Calculated properties

When Hg5O4Cl2 [No. 72] is calculated with r2SCAN shifted to the HSE06 gap, the computed onset above band gap is 0.88 eV, the onset of direct absorption at 10 per μm is 3.06 eV, the direct absorption at 589 nm is 0.43 per μm and the efficiency of an ideal solar cell 0.5 μm thick by direct absorption is 12.3 %. We ran r2SCAN+rVV10 shifted to the HSE06 gap on BaAs2S4 [No. 1] and found that its computed onset above band gap is 0.18 eV, its onset of direct absorption at 10 per μm is 3.32 eV, its direct absorption at 589 nm is 0.00 per μm and its efficiency of an ideal solar cell 0.5 μm thick by direct absorption is 5.9 %.